Within BEEF-vdW, ZrMo2Se4Te2 (space group Cm, #8) is found to have an electronic density of states near the Fermi level (within about 0.2 eV) of 0.508 states/eV per atom.
the Fe-Ni-Pt compound FeNi2Pt8 (space group C2/m, #12) was studied in r²SCAN, where its N(E_F) equals 0.84 per eV per atom.
Mn2VGe (manganese vanadium germanide) (space group Fm-3m, #225) was studied in r²SCAN, where its occupation n_4p per Ge atom equals 3.5 and its E_F-referenced center of mass of the occupied Ge 4p partial DOS equals -4.39 eV.
the Hf-Nb-Mo compound HfNbMo (space group I4mm, #107) was studied in r²SCAN (remark: elastically unstable), where its theoretical density equals 11.1 g/cm3.